Calculated properties

Au(111)/Pt2Si(101) (ThH2 type) by r2SCAN+rVV10 → work of interfacial separation per unit area 2.28 J m-2, work of adhesion (limited to the metal's work of cohesion) 2.28 J m-2, wetting angle 30 deg, film–substrate separation 2.21 Å
P42/mnm MgF2(100) on P42/mnm TiO2(100), fit 2 by r2SCAN+rVV10 → interface separation energy 2.01 J m-2, minimum distance across the interface d_min 2.03 Å, interface dipole Δ 0.243 eV
Fm-3m CeO2(111) on R-3m KPrO2(0001) by r2SCAN+rVV10 → interface separation energy 0.41 J m-2, minimum distance across the interface d_min 3.04 Å, interface dipole Δ 2.81 eV
P63/mmc Pm(0001) on Pnnm CaBr2(110) by r2SCAN+rVV10 (remark: this method failed a lab check: work of separation) → interface separation energy 0.684 J m-2
Cs(100) [Im-3m]/HfB12(111) [Fm-3m], lattice match 3 by r2SCAN+rVV10 → interface separation energy 1.11 J m-2, minimum distance across the interface d_min 2.96 Å, work function of Cs minus that of HfB12 -3.33 eV
InSb(100) [F-43m]/Al2O3(100) [C2/m] by r2SCAN+rVV10 → interface separation energy 0.305 J m-2, minimum distance across the interface d_min 2.77 Å, interface dipole Δ 0.572 eV
YB6(110) [Pm-3m]/CaGa2As2(11-20) [R-3m] by r2SCAN+rVV10 (remark: this method failed a lab check: work of separation) → interface separation energy 1.72 J m-2
F-43m CdSe(110) on P-4m2 AlInAs2(100) [zincblende (110)] by r2SCAN+rVV10 → interface separation work (W_sep) 1.43 J m-2, closest atomic contact across the interface 2.44 Å, interface dipole Δ -0.13 eV
Cu2SiS3(010) [Cc]/InAs(110) [F-43m] by r2SCAN+rVV10 → interface separation energy 0.564 J m-2, minimum distance across the interface d_min 2.35 Å, interface dipole Δ 0.570 eV
Mg(10-10) [P6_3/mmc]/GeTe(11-20) [R3m] by r2SCAN+rVV10 (remark: this method failed a lab check: work of separation) → interface separation energy 1.07 J m-2
BaSnO3(100) [Pm-3m]/GaAs(100) [F-43m], lattice match 2 by r2SCAN+rVV10 → interface separation energy 1.38 J m-2, minimum distance across the interface d_min 1.87 Å, interface dipole Δ 0.168 eV
Pm-3m RbGeI3(110) on F-43m BAs(110) by r2SCAN+rVV10 → interface separation energy 0.45 J m-2, minimum distance across the interface d_min 2.35 Å, interface dipole Δ -0.13 eV
Au(111) [Fm-3m]/ThO2(111) [Fm-3m] by r2SCAN+rVV10 (remark: this method failed a lab check: work of separation) → interface separation energy 0.832 J m-2
LaCd(100) [Pm-3m]/Y2BiO2(001) [I4/mmm] by r2SCAN+rVV10 → interface separation energy 2.91 J m-2, minimum distance across the interface d_min 3.30 Å, work function of LaCd minus that of Y2BiO2 -2.30 eV
CuAlTe2(001) [I-42d]/NiBr2(0001) [R-3m] by r2SCAN+rVV10 → interface separation energy 0.123 J m-2, minimum distance across the interface d_min 3.82 Å, interface dipole Δ -0.0208 eV
Mo(111) [Im-3m]/HfSe2(0001) [P-3m1] by r2SCAN+rVV10 (remark: this method failed a lab check: work of separation) → interface separation energy 1.39 J m-2
Pm-3m LaSn3(111) on P63/mmc Mg(0001) by r2SCAN+rVV10 → interface separation energy 1.18 J m-2, minimum distance across the interface d_min 2.89 Å, work function of LaSn3 minus that of Mg -0.161 eV
I41md TaAs(101) on Fm-3m Au(111), fit 2 by r2SCAN+rVV10 → interface separation energy 2.27 J m-2, minimum distance across the interface d_min 2.47 Å, work function of TaAs minus that of Au -0.621 eV
AuSn(0001) [P6_3/mmc]/Mg2Ge(111) [Fm-3m] by r2SCAN+rVV10 (remark: this method failed a lab check: work of separation) → interface separation energy 1.49 J m-2
Hf3AlN(021) [Cmcm]/MgSiAs2(101) [I-42d] by r2SCAN+rVV10 (remark: this method failed a lab check: work of separation) → interface separation energy 2.59 J m-2
Zr5Al3C(10-10) [P6_3/mcm]/Bi2Al4O9(100) [Pbam] by r2SCAN+rVV10 (remark: this method failed a lab check: work of separation) → interface separation energy 3.20 J m-2
NiAl(110)/TiO2-ended BaTiO3(001) (cubic perovskite type) by r2SCAN+rVV10 (remark: this method failed a lab check: a work of adhesion's change between two substrates) → work of interfacial separation per unit area 1.54 J m-2, work of adhesion (limited to the metal's work of cohesion) 1.54 J m-2, wetting angle 103 deg
LuMg(100) [Pm-3m]/W5Si3(110) [I4/mcm] by r2SCAN+rVV10 → interface separation energy 3.36 J m-2, minimum distance across the interface d_min 2.62 Å, work function of LuMg minus that of W5Si3 -1.48 eV
NbSb2(10-1) [C2/m]/HfSe2(0001) [P-3m1] by r2SCAN+rVV10 (remark: this method failed a lab check: work of separation) → interface separation energy 0.28 J m-2